First-principles data

CdMgGe2P4 in I-4 by BEEF-vdW → unit cell volume 368.1 Å³, number of atoms in the cell 16, volume per atom 23.01 Å³
hexagonal gadolinium trihydroxide by r2SCAN → cell volume V (Z = 2) 125.6 Å³
rhombohedral germanium(II) telluride by r2SCANh → unit cell volume (hexagonal axes, Z = 3) 168.7 Å³
Nb4B2PtSe in P-6m2 by r2SCAN → volume of the conventional unit cell (Z = 1) 120.0 Å³
HfTm2Sb6 in P-62m by PBEsol → unit cell volume (9 atoms) 227.1 Å³
nickel cyanamide in R-3m by PBEsol0 → unit-cell volume (hexagonal axes) 116.1 Å³, number of formula units Z 3, volume per atom 9.676 Å³
GaInScY in F-43m by SOGGA → unit cell volume 348.2 Å³, number of formula units Z 4
La2ScVO6 in P4/mmm by PBEsol → cell volume (Z = 1) 122.9 Å³
CrNb2Ti in P4/mmm by HSE06 → unit cell volume (4 atoms) 64.20 Å³
RuBa3O5 in C2/m by r2SCAN → conventional cell volume 600.1 Å³, number of atoms in the cell 36, volume per atom 16.67 Å³
ReCl3 in R-3m by r2SCAN (remark: it relaxed far from the starting structure) → volume of the conventional unit cell (hexagonal axes, 72 atoms) 2035 Å³, volume per atom 28.26 Å³
Rh2Sr2Sb in C2/c by r2SCAN → cell volume 485.6 Å³, number of atoms in the cell 20, volume per atom 24.28 Å³
C2H8N8O6Sr in C2/c by r2SCAN+rVV10 → cell volume 980.0 Å³, number of atoms in the cell 100
Zr2NH in P3m1 by PBE → conventional cell volume (Z = 1) 50.44 Å³, volume per atom 12.61 Å³
smithsonite (ZnCO3) in R-3c by optB88-vdW → unit cell volume (hexagonal axes, 30 atoms) 286.5 Å³
Nb5TaC6 in Amm2 by PBEsol → cell volume V (24 atoms) 272.1 Å³, volume per atom 11.34 Å³